compound, symmetry, system, method, remark, result
BiPO4, P21/m, self-trapped hole, DFT (r2SCAN), -, polaron stabilization energy 0.55 eV; height of the level above the top of the valence band 1.75 eV; energy cost of the lattice distortion 1.20 eV
trigonal CsTa3O6(SeO3)2, "P-3m1, no. 164", electron self-trapping, DFT (r2SCAN), no self-trapped carrier was found, polaron stabilization energy 0.00 eV
Mg2CdZnSe4, I-42m, self-trapped hole, r2SCAN+rVV10, no self-trapped carrier was found, polaron stabilization energy 0.00 eV
MgSnO3, R3c, self-trapped hole, DFT (r2SCAN), -, polaron stabilization energy 0.67 eV; height of the level above the top of the valence band 1.87 eV; energy cost of the lattice distortion 1.20 eV; hopping activation energy Ea 0.06 eV
triclinic MgMo3S4, "P-1, no. 2", self-trapped hole (STH), DFT (r2SCAN), no self-trapped carrier was found, polaron stabilization energy 0.00 eV
zincblende GeSi, "F-43m, no. 216", electron self-trapping, DFT (r2SCAN), no self-trapped carrier was found, polaron stabilization energy 0.00 eV
monoclinic PbTiO3, "C2/c, no. 15", electron self-trapping, DFT (r2SCAN), -, polaron stabilization energy 0.45 eV; level position below the CBM 1.21 eV; energy cost of the lattice distortion 0.76 eV; hopping activation energy Ea 0.03 eV
two-layer pseudowollastonite (CaSiO3), C2/c, self-trapped electron, DFT (r2SCAN), no self-trapped carrier was found, polaron stabilization energy 0.00 eV